Calculated properties

- SiSTe (space group P21/c): r2SCAN+D3(BJ) unit cell volume 349.1 Å³, number of atoms in the cell 12
- Bi2Sb2S3Se3 (space group R3m): HSE06+D3(BJ) unit cell volume (hexagonal axes) 753.8 Å³, number of formula units Z 3
- InAu$_3$Zr$_4$ (space group No. 123): BEEF-vdW unit cell volume 164.7 Å³, number of formula units Z 1, volume per atom 20.59 Å³
- BiLuB$_2$O$_6$ (space group No. 14): r2SCAN unit cell volume (20 atoms) 221.8 Å³